BaBiISr (R3m) by r2SCAN+SOC -> formation energy -1.57 eV/atom
CoCu7 (P-6m2) by SevenNet-l3i5 (machine-learned potential) -> formation energy 0.05 eV/atom
AlTe (Fmm2) by HSE -> calculated band gap Eg 1.50 eV
BaO4SrTi (I4mm), electrons by r2SCAN + spin-orbit coupling -> peak thermoelectric power factor per relaxation time at room temperature 9.0 ×10¹⁰ W/(m K² s), peak thermoelectric power factor per relaxation time at 600 K 17 ×10¹⁰ W/(m K² s), peak thermoelectric power factor per relaxation time at 900 K 25 ×10¹⁰ W/(m K² s)
GePtSe4 (C2/m) by r2SCAN+rVV10 -> Pt rms displacement from equilibrium along a, ⟨u_a²⟩^(1/2), at 298 K 0.086 Å, b-axis RMS displacement of Pt at 298 K 0.062 Å, root-mean-square displacement of platinum along the c axis at 298 K 0.063 Å, Ge rms displacement from equilibrium along a, ⟨u_a²⟩^(1/2), at 298 K 0.111 Å, b-axis RMS displacement of Ge at 298 K 0.079 Å, root-mean-square displacement of germanium along the c axis at 298 K 0.076 Å
Ag2CdGa2S8Zn3 (P1), -1.5% [010] uniaxial strain by HSEsol -> calculated minimum direct energy gap 2.530 eV
Ga2MnNi3 (P-3m1) by HSE -> average DOS within approximately ±0.2 eV of the Fermi level 0.422 states/eV per atom, spin polarization around the Fermi energy -46.91 %, largest local spin magnetic moment μ_spin 4.085 Bohr magnetons
C2TaTi2 (C2/c) by r²SCAN -> modulus of elasticity in shear 136 GPa, elastic modulus (E) 333 GPa, ν 0.22, D_calc 8.02 g/cc, bulk modulus 200 GPa, universal elastic anisotropy index 0.42
C17H12N2O3 (Cc) by r2SCAN+rVV10 -> mean net atomic charge of C from Bader analysis 0.26 e, mean net atomic charge of H from Bader analysis 0.17 e, mean net atomic charge of O from Bader analysis -1.24 e, mean net atomic charge of N from Bader analysis -1.34 e
α-Al4C4Si, nitrogen atom occupying a carbon lattice site, 2b site (1/3, 2/3, 0.98), under the growth conditions most favorable for the defect by r2SCAN with HSE06 band edges (remark: further charges may be stable) -> E_f(q = +1, EF = E_VBM) -1.48 eV, E_f(q = 0, EF = E_VBM) 0.43 eV
Zn0.125Cd0.1875Mg0.6875Te–Hg0.6875Cd0.3125Te heterointerface grown on MgTe(001) by HSE06 + spin-orbit coupling -> band offset CBM(Hg0.6875Cd0.3125Te) − CBM(Zn0.125Cd0.1875Mg0.6875Te) -1.52 eV, band offset VBM(Zn0.125Cd0.1875Mg0.6875Te) − VBM(Hg0.6875Cd0.3125Te) -0.812 eV, calculated band gap of Zn0.125Cd0.1875Mg0.6875Te 2.43 eV, calculated band gap of Hg0.6875Cd0.3125Te 0.0917 eV
BeGe2P4Pb (I-4), at the lattice parameters of BeCdGe2P4 by r²SCAN -> lowest zone-centre optic mode frequency (negative when imaginary) 29.09 1/cm
non-crystalline HfO0.819N0.787 by r2SCAN+rVV10 (remark: a learned potential made the glass) -> 300 K min. thermal conductivity (Cahill-Pohl) 0.90 W/mK, Cahill-Pohl minimum thermal conductivity at high temperature 1.0 W/mK, longitudinal sound velocity 4.86 km s⁻¹, transverse acoustic velocity 2.50 km s⁻¹
Al4N5Sc (I4/m) by PET-MAD-S 1.6 (machine-learned potential) -> lowest zone-centre optic mode frequency (negative when imaginary) 300.7 1/cm
Gd4IrTe3 (R-3m) by r2SCAN+rVV10 -> magnetic moment per atom 0.00 μB per atom
SbSiTe3 (R-3) by HSE06 + spin-orbit coupling -> number density of carriers of each sign without doping at 600 K 2.8e+16 cm⁻³, number density of carriers of each sign without doping at 900 K 6e+17 cm⁻³
Ba6IrGa (Pm) by r²SCAN -> DOS at the Fermi level (SOC included) 0.78 per eV per atom
Ca2O8Sn3 (C2/m), +1% [010] uniaxial strain by r2SCAN+D3(BJ) -> orientationally averaged electronic relative permittivity εr,∞ 3.450, static refractive index n(0) averaged over directions 1.857
Cr5Mn3O16 (Cm) by r2SCAN+U -> plasma frequency 0.77 eV, √⟨v_F²⟩ 0.89 ×10⁵ m/s, ρλ 87.2 ×10⁻¹⁶ Ω m², lowest Drude plasma frequency 0.36 eV, largest principal plasma frequency 1.01 eV, best-axis ρλ 60.9 ×10⁻¹⁶ Ω m²
Ge2SbSe3 (P21/m), calculated at 300 K by r2SCAN+rVV10 -> median mean free path Λ of thermal energy carriers 16 nm, median heat-carrier speed 1.7 km s⁻¹, median τ of heat-carrying phonons 7.6 ps
β1-NiZn (P4/mmm) by r²SCAN -> D_calc 8.91 g/cc, energy relative to competing phases -51 meV atom⁻¹, E_coh per atom 3.32 eV/atom, N(EF) 0.27 per eV per atom
infinite-layer LaNiO2, +1.6% [001] uniaxial strain by optPBE-vdW -> average DOS within approximately ±0.2 eV of the Fermi level 0.321 states/eV per atom, Fermi velocity averaged over the Fermi surface 4.653 10⁵ m/s, spin polarization around the Fermi energy -13.81 %, largest local spin magnetic moment μ_spin 0.151 Bohr magnetons
Al2Mg2Zn3, (010) film, ca. 10 Å thick, in the ordered crystal's own setting, outermost Mg sites occupied by Hg by GGA-PBEsol -> average DOS within approximately ±0.2 eV of the Fermi level 0.389 states/eV per atom
chalcopyrite CuGaS2 (I-42d) by HSE06+D3 -> formation energy -0.73 eV/atom